Calculated properties

formula, space group, method, remark, result
"Ga₀.₈₁₂₅Al₀.₁₈₇₅N/Ga₀.₇₅In₀.₂₅N, strained to GaN (0001)", -, HSE06 + spin-orbit coupling, this method failed a lab check: barrier for holes, E_v(Ga0.8125Al0.1875N) - E_v(Ga0.75In0.25N) -0.410 eV
orthorhombic Cd₂BeO₃, Cmc2₁, r2SCAN, -, electron effective mass along the a axis 0.25 m_0; effective electron mass in the b direction 0.25 m_0; electron mass parallel to the c-axis 0.32 m_0